First-principles data

formula & space group & functional & remark & result \\
\hline
MgFe3As2 & P4mm & r²SCAN & - & magnetic moment per formula unit 0.00 μB \\
L10 CoPt & P4/mmm & optB86b-vdW & - & total spin moment 2.20 μB per formula unit \\
RaPdO2 & Cmcm & r²SCAN & - & magnetic moment 0.00 μB per formula unit \\
CuV3O8 & P-1 & GGA-PBEsol & - & magnetic moment 0.00 μB/formula unit \\
manganese(II) carbonate (MnCO3) & R3 & r2SCAN+U & - & net moment per formula unit 0.00 μB \\
AcAl4 & P-6m2 & r²SCAN & - & magnetic moment per formula unit 0.00 μB \\
HfMoZn4 & F-43m & r²SCAN & - & total spin moment per formula unit 0.00 μB \\
NaMg4AlP4 & P-3m1 & LAK & - & total magnetic moment 0.00 μB per formula unit \\
HfVCN & P4/nmm & r²SCAN & - & magnetic moment per formula unit 0.00 μB \\
PbNb2O6 & Amm2 & r2SCAN+rVV10 & - & magnetic moment 0.00 μB/formula unit \\
RbNaCd2Bi2 & Amm2 & r²SCAN & - & total magnetic moment 0.00 μB/formula unit \\
Cr4MgGa & P4/nmm & GGA-PBEsol & not the ground state; doubtful & total spin moment per formula unit 0.07 μB \\